According to r2SCAN, monoclinic intermetallic Au₂GaAl (P2₁/m) has a cell volume of 140.0 Å³ and a number of atoms in the cell of 8.
At the LAK level, monoclinic Pb₂NbO₂(SeO₃)₂Cl (P2₁) shows a volume of the conventional unit cell (Z = 2) of 480.8 Å³.
According to AM05, orthorhombic Cs₂Pb₂I₅Br (Amm2) has a cell volume of 950.4 Å³ and a number of formula units Z of 2.
According to PBEsol, trigonal niobium molybdenum arsenide NbMoAs₂ (P3m1) has a unit cell volume (8 atoms) of 131.4 Å³ and a volume per atom of 16.43 Å³.
At the r²SCAN+rVV10 level, cubic cesium telluride Cs₄Te (Pm-3m) shows a unit cell volume of 429.4 Å³ and a number of atoms in the cell of 5.
At the r2SCAN level, tetragonal magnesium nickel phosphide MgNi₂P₂ (I4/mmm) shows a conventional cell volume (10 atoms) of 131.0 Å³.
At the Stillinger-Weber (force field) level, tetragonal Zn₄TeSe₂S (P-42m) shows a unit cell volume (8 atoms) of 188.5 Å³.
At the PET-OMAD-S (machine-learned potential) level, trigonal intermetallic NiRu₂Ga₃ (P-3m1) shows a cell volume (Z = 1) of 77.11 Å³.